Simulation summary

LDA run on CdSe [P6_3/mmc, #194] finished: cell volume = 87.19 Å³, number of atoms in the cell = 4, volume per atom = 21.80 Å³
PBE+D3(BJ) run on WReS2Se2 [P3m1] finished: volume of the unit cell (Z = 1) = 109.3 Å³